Simulation summary

compound, theory, remark, result
a-Ge₃₂Se₃₅Si₃₃, r²SCAN with HSE06's shift, "a learned potential made the glass; this method failed a lab check: Tauc gap, between like materials", calculated Tauc gap energy ET 0.964 eV
a-Si₀.₅Al₀.₃₇Ca₀.₁₃O₁.₆₈₅, r²SCAN with HSE06's shift, a learned potential made the glass, calculated Tauc gap energy ET 6.476 eV; refractive index n at λ = 633 nm 1.578
"a-SiAlMgBOxNy (Si:Al:Mg:B = 69:13:10:8, O:N = 93:7)", r²SCAN with HSE06's shift, a learned potential made the glass, calculated Tauc gap energy ET 6.534 eV; refractive index n at λ = 633 nm 1.541
a-Si₀.₆₂B₀.₂₆Ge₀.₁₂O₁.₈₇, r²SCAN with HSE06's shift, a learned potential made the glass, calculated Tauc gap energy ET 6.553 eV; refractive index n at λ = 633 nm 1.501
amorphous Si60Al40 oxynitride with 33% N, r²SCAN with HSE06's shift, a learned potential made the glass, calculated Tauc gap energy ET 5.443 eV; refractive index n at λ = 633 nm 1.739
"a-SiAlSrZrOxNy (Si:Al:Sr:Zr = 31:23:23:23, O:N = 56:44)", r²SCAN with HSE06's shift, a learned potential made the glass, calculated Tauc gap energy ET 3.79 eV; refractive index n at λ = 633 nm 1.993
amorphous Ta70Nb18Bi12 oxide, r²SCAN with HSE06's shift, a learned potential made the glass, calculated Tauc gap energy ET 4.278 eV; refractive index n at λ = 633 nm 2.165
"a-HfMgOxNy (Hf:Mg = 81:19, O:N = 61:39)", r²SCAN with HSE06's shift, a learned potential made the glass, calculated Tauc gap energy ET 3.514 eV; refractive index n at λ = 633 nm 2.337
a-Si₀.₅₈B₀.₃₆Zr₀.₀₆O₁.₈₂, r²SCAN with HSE06's shift, a learned potential made the glass, calculated Tauc gap energy ET 6.280 eV; refractive index n at λ = 633 nm 1.502
a-Ge₁₃Sb₁₇Se₁₁Te₅₉, r²SCAN with HSE06's shift, "a learned potential made the glass; this method failed a lab check: Tauc gap, between like materials", calculated Tauc gap energy ET 0.701 eV
"a-SiAlOxNy (Si:Al = 69:31, O:N = 54:46)", r²SCAN with HSE06's shift, a learned potential made the glass, calculated Tauc gap energy ET 5.339 eV; refractive index n at λ = 633 nm 1.786
a-Sn₀.₅₄Zn₀.₂₉Al₀.₁₇O₁.₆₂₅, r²SCAN with HSE06's shift, a learned potential made the glass, calculated Tauc gap energy ET 2.621 eV; refractive index n at λ = 633 nm 1.996
a-Sn₀.₆₅Zn₀.₂₂W₀.₁₃O₁.₉₁, r²SCAN with HSE06's shift, a learned potential made the glass, calculated Tauc gap energy ET 2.997 eV; refractive index n at λ = 633 nm 2.070
a-Sn₀.₅₈In₀.₃₁Ge₀.₁₁O₁.₈₄₅, r²SCAN with HSE06's shift, a learned potential made the glass, calculated Tauc gap energy ET 2.300 eV; refractive index n at λ = 633 nm 2.059
amorphous Hf94Nb6 oxide, r²SCAN with HSE06's shift, a learned potential made the glass, calculated Tauc gap energy ET 4.768 eV; refractive index n at λ = 633 nm 2.115
a-Ge₂₉S₄₃Sb₂₈, r²SCAN with HSE06's shift, "a learned potential made the glass; this method failed a lab check: Tauc gap, between like materials", calculated Tauc gap energy ET 0.710 eV